{"formula": "SnP2S7", "sg": "C2/c", "xc": "r²SCAN+rVV10", "net moment per formula unit [μB]": 0.00}
{"formula": "LiSrMnF6", "sg": "Cc", "xc": "PBE+U", "remark": "another spin order may be lower", "net moment [μB per formula unit]": 4.00}
{"formula": "La₃Pd₃SbP₂", "sg": "P6₃mc, hexagonal", "xc": "DFT (r2SCAN)", "total magnetic moment [μB/formula unit]": 0.00}
{"formula": "MoFe", "sg": "Cmme, orthorhombic", "xc": "DFT (PBEsol)", "remark": "another spin order may be lower", "net moment [μB per formula unit]": 2.10}
{"formula": "rock-salt MnO", "sg": "Fm-3m", "xc": "DFT (r2SCAN)", "remark": "not the ground state", "magnetic moment [μB/formula unit]": 5.00}
{"formula": "SrCuTeO₆", "sg": "P312, trigonal", "xc": "rSCAN", "remark": "other calculations of this phase find no net moment", "magnetic moment per formula unit [μB]": 1.00}
{"formula": "SrSc₁₅Ge₃₂", "sg": "Cm, monoclinic", "xc": "DFT (r2SCAN)", "magnetic moment [μB/formula unit]": 0.00}
{"formula": "LiCeS2", "sg": "R-3m", "xc": "DFT (PBEsol)", "remark": "another spin order may be lower", "net moment per formula unit [μB]": 1.00}
{"formula": "HgFeAl₄Se₈", "sg": "F-43m, cubic", "xc": "r²SCAN+rVV10", "remark": "another spin order may be lower", "magnetic moment [μB/formula unit]": 4.00}
{"formula": "Rb2BaIrO4", "sg": "P-4m2", "xc": "hybrid DFT (HSE06)", "total magnetic moment [μB per formula unit]": 0.00}
{"formula": "Ag₂ZnO₂", "sg": "I4/mmm, tetragonal", "xc": "HSEsol", "net magnetic moment [μB per formula unit]": 0.00}
{"formula": "RbCuSiS₃", "sg": "C2/m, monoclinic", "xc": "r²SCAN+rVV10", "net magnetic moment [μB per formula unit]": 0.00}
{"formula": "FeCoNi", "sg": "Imm2, orthorhombic", "xc": "DFT (PBEsol)", "total magnetic moment per formula unit [μB]": 4.74}
{"formula": "La6Sn2Si", "sg": "Amm2", "xc": "DFT (r2SCAN)", "total spin moment [μB per formula unit]": 0.88}
{"formula": "ThTe₅", "sg": "P4/nmm, tetragonal", "xc": "r²SCAN+rVV10", "net moment [μB/formula unit]": 0.00}
{"formula": "KLaMg₂Pb₂", "sg": "P4/nmm, tetragonal", "xc": "DFT (r2SCAN)", "total magnetic moment per formula unit [μB]": 0.00}
{"formula": "YFeRh₄Ga₂", "sg": "P4/mmm, tetragonal", "xc": "DFT (r2SCAN)", "net moment [μB per formula unit]": 4.47}
{"formula": "Li₆MgTiN₄", "sg": "P-43m, cubic", "xc": "DFT (r2SCAN)", "total spin moment [μB/formula unit]": 0.00}
{"formula": "Mg2CuAl3", "sg": "P63/mmc", "xc": "DFT (r2SCAN)", "net magnetic moment per formula unit [μB]": 0.00}
{"formula": "CuCd(SeO₃)₂", "sg": "P2₁/c, monoclinic", "xc": "r²SCAN+rVV10", "remark": "in its own antiferromagnetic order", "total magnetic moment [μB per formula unit]": 0.00}
{"formula": "Zn₂CrGaO₅", "sg": "P6₃/mmc, hexagonal", "xc": "DFT (r2SCAN)", "remark": "another spin order may be lower", "total spin moment per formula unit [μB]": 3.00}
{"formula": "Ho₆Cu₁₆Al₇", "sg": "Fm-3m, cubic", "xc": "DFT (r2SCAN)", "remark": "4f moments left out", "net moment [μB/formula unit]": 0.00}
{"formula": "Lu₂Ni₅Zn₁₂", "sg": "R-3m, rhombohedral", "xc": "DFT (r2SCAN)", "total magnetic moment [μB per formula unit]": 0.00}
{"formula": "Cr₅B₃", "sg": "I4/mcm, tetragonal", "xc": "DFT (r2SCAN)", "net magnetic moment [μB/formula unit]": 0.00}
{"formula": "Sr₂CoTiO₆", "sg": "P4/mmm, tetragonal", "xc": "r²SCAN+U", "magnetic moment [μB per formula unit]": 3.0}
{"formula": "HgSiO₃", "sg": "Pnma, orthorhombic", "xc": "DFT (r2SCAN)", "magnetic moment [μB per formula unit]": 0.00}
{"formula": "Sc₂Hf₂B₅C", "sg": "P-3m1, trigonal", "xc": "DFT (r2SCAN)", "net magnetic moment [μB per formula unit]": 0.00}
{"formula": "GdBiSc₂O₆", "sg": "P2₁/m, monoclinic", "xc": "DFT (r2SCAN)", "remark": "the magnetic order is undecided", "total magnetic moment [μB/formula unit]": 0.00}
{"formula": "MnCuNi₂Al₄", "sg": "P4/mmm, tetragonal", "xc": "PBEsol+SOC", "remark": "another spin order may be lower", "net magnetic moment per formula unit [μB]": 2.41}
{"formula": "LiCoCl3", "sg": "R3c", "xc": "DFT (r2SCAN)", "net magnetic moment [μB/formula unit]": 0.00}
{"formula": "epsilon-iron(III) oxyhydroxide", "xc": "r²SCAN+rVV10", "total magnetic moment per formula unit [μB]": 0.00}
{"formula": "CsTa₃Se₆", "sg": "P-62m, hexagonal", "xc": "DFT (PBE)", "net magnetic moment [μB/formula unit]": 0.00}